Simulation summary

We ran r²SCAN+U and HSE06 on the cobalt zirconium fluoride CoZrF6 in #166 (remark: has imaginary modes) and found that its highest LO frequency of the IR-active modes is 655 cm^-1.
We ran r²SCAN on the hafnium chromium germanide HfCr3Ge2 in #194 and found that its absolute value of eQV_zz/h at the germanium nucleus is 23.5 MHz and its highest ν_NQR(Ge) is 3.92 MHz.